Crystal, Symmetry, Theory, Remark, Result
rhombohedral SrFe3C4O12, "R3, no. 146", r2SCAN+U, -, Curie–Weiss θ -8.2 K
Ba0.5Pb0.5Sn0.5Ti0.5O3/LaScO3 heterostructure on Ba0.5Pb0.5Sn0.5Ti0.5O3(001), -, a dielectric-dependent hybrid + SOC, this method failed a lab check: barrier for electrons, conduction band offset of LaScO3 with respect to Ba0.5Pb0.5Sn0.5Ti0.5O3 1.834 eV
orthorhombic PdSr2Ge, "Amm2, no. 38", r²SCAN, -, volume-normalized absorption cross section of a small nanosphere in water (400–700 nm) 22 μm²/μm³; volume-normalized absorption cross section of a small nanosphere in water (700–1350 nm) 5.0 μm²/μm³
monoclinic ZnCaAs, "C2/m, no. 12", PBEsol+U, -, theoretical direct band gap 0.835 eV